First-principles data

When NaTa(BO3)2 (R-3) is calculated with r2SCAN, the unit cell volume (hexagonal axes, 30 atoms) is 328.2 Å³.
We ran PBEsol on half-Heusler ZnNaAs and found that its cell volume is 242.8 Å³ and its number of atoms in the cell is 12.
When Zn2CdMgO4 (Pm, monoclinic) is calculated with WC, the conventional cell volume is 103.0 Å³, the number of formula units Z is 1 and the volume per atom is 12.88 Å³.
When La6Rh3Pt (P21/m) is calculated with r2SCAN, the volume of the unit cell (20 atoms) is 579.0 Å³.
We ran PET-OMat-S (machine-learned potential) on TaVHfN3 (P3m1, trigonal) and found that its unit-cell volume is 62.86 Å³ and its number of atoms in the cell is 6.
When Cs2Ba2PAs (P4mm) is calculated with AM05, the unit cell volume is 259.3 Å³ and the number of formula units Z is 1.
We ran PBEsol on B3 MgSe and found that its unit cell volume is 209.2 Å³ and its number of atoms in the cell is 8.
When WNbCN (P3m1, trigonal) is calculated with revPBE, the unit cell volume (Z = 1) is 43.61 Å³.